Simulation summary

| compound | symmetry | theory | remark | result |
|---|---|---|---|---|
| NiTe | R-3m | LDA | - | unit cell volume (hexagonal axes) 238.9 Å³; number of atoms in the cell 12; volume per atom 19.91 Å³ |
| Ba2MgPd4Ge3 | P-4m2 | r2SCAN | - | unit cell volume (10 atoms) 214.0 Å³ |
| MgZn2O3 | P63mc | BLYP | - | unit cell volume 152.4 Å³; number of atoms in the cell 12 |
| Mg4CoCu3 | P4/mmm | HSE06 | - | unit cell volume 126.9 Å³; number of formula units Z 1 |
| LaRuCoB2 | I-4m2 | PBEsol | - | unit cell volume 141.5 Å³; number of atoms in the cell 10 |
| AlN | P6422 | r2SCAN | - | unit cell volume 56.58 Å³; number of atoms in the cell 6 |
| La3YBi3 | P213 | r2SCAN+rVV10 | - | unit cell volume 926.0 Å³; number of formula units Z 4 |
| MgCdW2O8 | P2 | PBEsol | - | unit cell volume (12 atoms) 141.4 Å³; volume per atom 11.78 Å³ |
| HfZrO4 | Cmmm | PBE | - | unit cell volume 153.0 Å³; number of atoms in the cell 12; volume per atom 12.75 Å³ |
| SrAlSi | P4/nmm | PET-OMat-S (machine-learned potential) | doubtful: it relaxed to a cell whose proportions differ from the given one's by over 8% | unit cell volume 142.5 Å³; number of atoms in the cell 6; volume per atom 23.74 Å³ |
| CuFeO(AsO4) | C2/c | r2SCAN | - | unit cell volume 377.9 Å³; number of formula units Z 4; volume per atom 11.81 Å³ |
| CdO | Fm-3m | PBEsol | - | unit cell volume 104.0 Å³; number of formula units Z 4 |